Calculated properties

Task: estimate the r2SCAN result for γ-titanium monoaluminide (#123).
Answer: conventional cell volume (2 atoms) 32.10 Å³ and volume per atom 16.05 Å³

Task: estimate the CHGNet 0.3.0 (machine-learned potential) result for monoclinic Ag<sub>3</sub>CuBa<sub>2</sub>O<sub>4</sub> (#12).
Answer: unit cell volume 379.9 Å³ and number of formula units Z 2

Task: estimate the r2SCAN+rVV10 result for monoclinic RbSeS (#15).
Answer: volume of the unit cell 755.5 Å³ and number of formula units Z 8

Q: What does PBEsol give for Ta3Si5 (P4/mmm)?
A: The unit cell volume is 119.1 Å³ and the number of formula units Z is 1.

Task: estimate the r2SCAN result for monoclinic FeNb<sub>2</sub>Ge<sub>2</sub> (#12).
Answer: unit cell volume (20 atoms) 308.4 Å³ and volume per atom 15.42 Å³

Task: estimate the r2SCAN result for tetragonal Ag<sub>2</sub>BC<sub>2</sub> (#139).
Answer: unit cell volume 127.2 Å³, number of atoms in the cell 10 and volume per atom 12.72 Å³

Q: What does r2SCAN give for InH2F (P4/mmm)?
A: The conventional cell volume is 60.42 Å³ and the number of atoms in the cell is 4.

Task: estimate the r2SCAN+U+rVV10 result for trigonal In<sub>2</sub>Co<sub>15</sub>Ag<sub>15</sub>Sb<sub>2</sub>O<sub>38</sub> (#143).
Answer: unit cell volume 819.4 Å³ and number of formula units Z 1

Task: estimate the r2SCAN+rVV10 result for triclinic Sr(OH)Cl·4H<sub>2</sub>O (#2).
Answer: unit cell volume 309.1 Å³ and number of atoms in the cell 32

Task: estimate the r2SCAN result for cubic Ag<sub>7</sub>LuO<sub>12</sub> (#204).
Answer: unit cell volume 474.6 Å³ and number of atoms in the cell 40

Q: What does PBEsol give for tetragonal gallium(III) arsenate (#82)?
A: The unit cell volume is 196.3 Å³ and the number of atoms in the cell is 12.

Q: What does PBEsol give for rhombohedral molybdenum triboride (#166)?
A: The cell volume V (hexagonal axes, 24 atoms) is 216.7 Å³ and the volume per atom is 9.030 Å³.

Q: What does PET-MAD-S 1.6 (machine-learned potential) give for hexagonal CdMgSe<sub>2</sub> (#187)?
A: The unit-cell volume is 104.6 Å³ and the number of formula units Z is 1.

Q: What does MS2 give for cubic CoVSi (#216)?
A: The volume of the unit cell (Z = 4) is 156.4 Å³.

Q: What does r2SCAN give for rhombohedral elemental ruthenium (#166)?
A: The cell volume (hexagonal axes, 9 atoms) is 121.7 Å³.

Q: What does PBE give for orthorhombic NbMg<sub>2</sub>O<sub>4</sub> (#74)?
A: The unit cell volume (Z = 4) is 322.1 Å³ and the volume per atom is 11.51 Å³.